DFT results

vdW-DF run on sodium aluminate (NaAlO₂) in #122 finished: cell volume V (16 atoms) = 205.9 Å³
PET-MAD-S 1.6 (machine-learned potential) run on TaVSe₅ in #107 finished: cell volume V (14 atoms) = 517.4 Å³, volume per atom = 36.96 Å³
HSE06 run on SrCa₃Ag₆Ge₂ in #160 finished: conventional cell volume (hexagonal axes, 36 atoms) = 837.4 Å³, volume per atom = 23.26 Å³
PBEsol run on V2PdAg in P4/mmm finished: volume of the unit cell (4 atoms) = 56.57 Å³
WC run on AgCuPdSn in F-43m finished: unit cell volume = 256.9 Å³, number of atoms in the cell = 16
PET-MAD-S 1.6 (machine-learned potential) run on AgCuPdAl in #216 finished: conventional cell volume = 228.3 Å³, number of atoms in the cell = 16
r2SCAN+rVV10 run on NiPdAuZn3 in I4/mmm finished: cell volume V (24 atoms) = 324.2 Å³
r2SCAN run on CdTiRuIr in Imm2 finished: unit-cell volume (Z = 2) = 123.1 Å³